DFT results

| Crystal | Space group | Method | Line resistivity at 8 nm linewidth and 300 K (square cross-section) [μΩ cm] |
|---|---|---|---|
| ZrNi2Al5 | I4/mmm | DFT-PBEsol | 26.3 |
| Zr2SiSb3 | P-4m2, No. 115 | DFT-PBEsol | 44.2 |
| PtAl5 | I4/mcm, No. 140 | DFT-PBEsol | 17.2 |
| Sc2OsZn | Fm-3m, No. 225 | DFT-PBEsol | 27.4 |